PBEsol predicts that Si: the Si(001) surface with 3 O and 1 H added, structure 844ce3 has an energy from the start of -7.99 eV.